Cr0.25Zn0.75Pt3 [Pm-3m], random alloy by r2SCAN => mean magnitude of m_s(Cr) inside atomic spheres 3.00 μ_B